{"formula": "Ta₂VO₆(100) surface", "sg": "P4₂/mnm, tetragonal", "case": "4.8 Å thick", "xc": "MGGAC", "remark": "not the ground state", "net magnetic moment μ [μB/atom]": 0.3}
{"formula": "La3In5O12", "sg": "Ia-3d", "xc": "r²SCAN0", "net magnetic moment μ [μB/atom]": 0.0}
{"formula": "Na₃Cd₂NpS₆", "sg": "C2/m, monoclinic", "xc": "DFT (r2SCAN)", "net magnetic moment μ [μB/atom]": 0.0}
{"formula": "NbTe2", "sg": "R-3m", "xc": "r²SCAN+rVV10", "net magnetic moment μ [μB/atom]": 0.0}
{"formula": "Pd2HfSe2S4", "sg": "P-3m1", "xc": "r²SCAN+rVV10", "net magnetic moment μ [μB/atom]": 0.0}
{"formula": "Y₂MnRuSi₂", "sg": "P4̄m2, tetragonal", "xc": "DFT (r2SCAN)", "net magnetic moment μ [μB/atom]": 0.5}
{"formula": "HfCo₄Ge₂", "sg": "P4₂/mnm, tetragonal", "xc": "DFT (r2SCAN)", "net magnetic moment μ [μB/atom]": 0.9}
{"formula": "Hf₂CrB₆(101̄0) surface", "sg": "P6/mmm, hexagonal", "case": "18.4 Å thick", "xc": "DFT (PBEsol)", "net magnetic moment μ [μB/atom]": 0.1}
{"formula": "KSnO₂", "sg": "P1̄, triclinic", "xc": "DFT (r2SCAN)", "net magnetic moment μ [μB/atom]": 0.0}
{"formula": "IrPdPt₆", "sg": "P4/mmm, tetragonal", "xc": "DFT (r2SCAN)", "net magnetic moment μ [μB/atom]": 0.3}
{"formula": "BaRhSiO6", "sg": "P312", "xc": "DFT-LDA", "net magnetic moment μ [μB/atom]": 0.0}
{"formula": "Sr₂Cr₂O₅", "sg": "Pmmm, orthorhombic", "xc": "hybrid DFT (HSE06)", "net magnetic moment μ [μB/atom]": 0.7}
{"formula": "Ag₄Zn₄Pt₃O₁₂", "sg": "R3m, rhombohedral", "xc": "hybrid DFT (HSE06)", "net magnetic moment μ [μB/atom]": 0.0}
{"formula": "W₅Ta₄Co", "sg": "P4/mmm, tetragonal", "xc": "DFT (r2SCAN)", "net magnetic moment μ [μB/atom]": 0.2}
{"formula": "LaCu₂In", "sg": "Pmma, orthorhombic", "xc": "DFT (r2SCAN)", "net magnetic moment μ [μB/atom]": 0.0}
{"formula": "Ti6MoCo5", "sg": "Immm", "xc": "DFT (r2SCAN)", "net magnetic moment μ [μB/atom]": 0.3}